At the MACE-MPA-0 (machine-learned potential) level, SrAs2 [P21/m] shows a lowest optical phonon at the zone centre (negative if imaginary) of 53.64 cm⁻¹.

According to r2SCAN+rVV10, hexagonal perovskite Ba5Ta4O15 (remark: doubtful: it includes the strain energy of another functional's geometry) has an energy of formation of -3.41 eV per atom.

According to DFT-r2SCAN, Au6Ag5Ge [C2/m] has a lattice constant a of 5.019 Å, a lattice constant b of 8.750 Å, a lattice constant c of 9.698 Å, a density of 14.23 g/cm³, a mean distance to the nearest neighbour of 2.898 Å and a β of the conventional cell of 100.6 °.

At the r2SCAN+U level, Be3Mn4Si3O12Se [P-43n] shows a vibrational free energy (50 K) of 88 meV/atom, a vibrational free energy (100 K) of 87 meV/atom, a vibrational free energy (200 K) of 79 meV/atom, a vibrational free energy (298 K) of 66 meV/atom, a vibrational free energy (600 K) of -7 meV/atom and a vibrational free energy (1000 K) of -156 meV/atom.

According to DFT-r2SCAN, Pt3Au7 [C2/m] has an interband ε2 (3 eV) of 11 and an interband ε2 (5 eV) of 5.3.

According to HSE06+BSE, ZrGe2O6 [Cm] has a binding energy of the lowest direct exciton of 0.726 eV, an energy of the lowest bright exciton of 4.955 eV and a refractive index at 589 nm with excitons of 2.121.

At the r2SCAN shifted to the HSE06 gap level, Th2SbON [I-4m2] shows a refractive index at long wavelengths of 3.51, an electronic permittivity of 12.3, a refractive index at 589 nm of 3.31, a birefringence at long wavelengths of 0.574, a birefringence at 589 nm of 0.776 and an onset of direct absorption at 1 per μm of 1.05 eV.

According to DFT-r2SCAN, SrPdAuGe2 [I-4m2] has a resistivity times mean free path along worst axis of 14.4 ×10⁻¹⁶ Ω m².